Task: estimate the r²SCAN+rVV10 and r²SCAN result for mercury indium selenide (I4̄).
Answer: α_e 0.476, polaron binding energy E_pol (electron) 9.1 meV, electron effective mass including polaronic renormalisation 0.12 m_e, Fröhlich coupling constant α for holes 1.02, hole polaron stabilization energy 20 meV and hole effective mass including the polaron correction 0.64 m_e

Q: What does r2SCAN meta-GGA give for HfZr2 (Pnma)?
A: The hafnium 5d density of states at the Fermi energy per eV per hafnium atom is 0.59 and the zirconium 4d density of states at the Fermi energy per eV per zirconium atom is 0.65.

Task: estimate the optB86b-vdW result for uranium nitride (Fm3̄m).
Answer: cell length a 4.846 Å
Experiment gives it a = 4.89 Å.

Task: estimate the r²SCAN+rVV10 result for InCr₃VTe₈ (indium chromium vanadium telluride) (R3m).
Answer: density of states at the Fermi level with spin-orbit coupling 0.21 per eV per atom

Task: estimate the r²SCAN+rVV10 result for Hg₃Se₂S (Imm2).
Answer: elongation of the equilibrium crystal habit 1.25, equilibrium crystal shape (ECS) flatness 1.04, relative area of the most exposed facet family in the Wulff construction 40 %, weighted surface energy γ̄ (Wulff shape) 0.305 J/m^2, formation energy ΔE_f for a 5 nm crystallite -0.148 eV atom⁻¹ and Wulff shape sphericity Ψ 0.92

Task: estimate the r²SCAN with HSE06 band edges result for CaSi on Si(111), with segregated Ag (remark: this method failed its lab check).
Answer: Schottky barrier to the conduction band 0.77 eV and Schottky barrier to the valence band 0.35 eV

Task: estimate the r2SCAN meta-GGA result for Rb₃La₂PuO₆ (rubidium lanthanum plutonium oxide) (C2/m).
Answer: total magnetic moment per atom 0.00 Bohr magnetons per atom

Q: What does r²SCAN+rVV10 give for a neutral Ge vacancy in orthorhombic CuGeO3 (Pmma) (Ge-rich)?
A: The formation energy of the unrelaxed defect is 10.77 eV.